Q: What does GGA-PBEsol give for AlMnRuZr in F-43m?
A: The unit cell volume (16 atoms) is 236.1 Å³.

Task: estimate the PET-OMat-S (machine-learned potential) result for Hg4S2SeTe in P3m1.
Answer: unit cell volume 242.7 Å³, number of formula units Z 1 and volume per atom 30.34 Å³

Q: What does HSE give for LuAsO3 in Pnma?
A: The unit cell volume (Z = 4) is 265.4 Å³ and the volume per atom is 13.27 Å³.

Q: What does r²SCAN give for SnIn4C2Se in P-6m2?
A: The conventional cell volume is 152.9 Å³, the number of atoms in the cell is 8 and the volume per atom is 19.12 Å³.

Q: What does GGA-PBE give for Ti2CaSrO6 in I-42m?
A: The unit cell volume (20 atoms) is 238.4 Å³.

Q: What does SevenNet-0 (machine-learned potential) give for SiCO4 in C2?
A: The unit cell volume (Z = 4) is 265.4 Å³ and the volume per atom is 11.06 Å³.

Q: What does GGA-PBEsol give for BaZn2As2O8 in R-3?
A: The unit cell volume (hexagonal axes) is 506.2 Å³ and the number of formula units Z is 3.

Task: estimate the r2SCAN+rVV10 result for B3AsO6 in P31m.
Answer: unit cell volume (Z = 1) 101.6 Å³

Task: estimate the r²SCAN result for A15 V3Sb.
Answer: unit cell volume 118.0 Å³ and number of formula units Z 2

Task: estimate the GGA-PBE result for MnNb2Si6 in C222.
Answer: cell volume V (18 atoms) 248.9 Å³ and volume per atom 13.83 Å³

Q: What does DFT-LDA give for AlGaIn2Se6 in P-6m2?
A: The volume of the conventional unit cell is 236.9 Å³ and the number of formula units Z is 1.

Q: What does r²SCAN give for Zn2AuRu in P4/mmm?
A: The conventional cell volume is 57.08 Å³ and the number of formula units Z is 1.